Within PET-OMat-S (machine-learned potential), NaCl-type scandium monosulfide is found to have a cell volume of 142.4 Å³ and a number of atoms in the cell of 8.
Sc6TeSe4 (C2/m) was studied in HSE06, where its unit cell volume (22 atoms) equals 479.1 Å³.
KSc(CO3)2 (R-3) was studied in HSE06, where its volume of the conventional unit cell (hexagonal axes, Z = 3) equals 391.5 Å³.
Within PBE, HfWV2Si4 (Pm) is found to have a conventional cell volume (8 atoms) of 116.7 Å³.
Within r²SCAN, SrNiIn4 (Cmcm) is found to have a volume of the unit cell of 563.8 Å³ and a number of atoms in the cell of 24.
Within r²SCAN, Li2Cu(CN)3 (R3m) is found to have a unit cell volume (hexagonal axes, Z = 3) of 351.0 Å³.
Within PET-MAD-S 1.6 (machine-learned potential), Sn2Hg3Se4Te (I4mm) is found to have a cell volume V (20 atoms) of 528.4 Å³.
In3B3P5As (P3m1) was studied in PET-OMAD-S (machine-learned potential), where its cell volume V (Z = 1) equals 217.5 Å³ and its volume per atom equals 18.13 Å³.
Within r²SCAN, SiGe4 (R-3m) is found to have a unit-cell volume (hexagonal axes) of 666.6 Å³ and a number of formula units Z of 6.
Within HSE06, NiCu4 (I4/m) is found to have a cell volume (10 atoms) of 115.9 Å³.
RbCu2Sb2 (I4/mmm) was studied in r²SCAN, where its volume of the unit cell equals 240.8 Å³ and its number of formula units Z equals 2.
Within r²SCAN, La2Co2Cu (Immm) is found to have a unit-cell volume of 199.9 Å³ and a number of atoms in the cell of 10.